Calculated properties

## Ba4SiGeO8 in Pmn21
HSE06 results
mean distance from Ge to its 4 nearest neighbours: 1.752 Å